TaNbMoC₂ (R3m, #160)
functional: DFT (r2SCAN)
minimum optical phonon frequency ω_min at the Γ point (imaginary modes negative): 105.5 cm-1

zincblende indium phosphide (F4̄3m, #216), under biaxial strain of -0.75% in the (111) plane
functional: DFT (PBEsol)
vL (polycrystal): 4.835 km s⁻¹
transverse elastic wave velocity in the polycrystal: 2.579 km s⁻¹
Debye temperature from elastic wave velocities: 292.7 K
measured: unstrained InP (F-43m): longitudinal speed of sound = 5.13 km/s, transverse speed of sound = 3.1 km/s; unstrained InP (zincblende, F-43m): Debye temperature = 321 K (0 K)

BiSn₂Te₂ (R3m, #160)
functional: r2SCAN, from the optical spectrum
free-carrier plasma energy: 5.74 eV

In₄Te₂SeS (Cm, #8), 2D sheet, 2-layer
functional: PET-MAD-S 1.6+D3(BJ) (machine-learned potential)
cleavage energy: 0.31 J/m2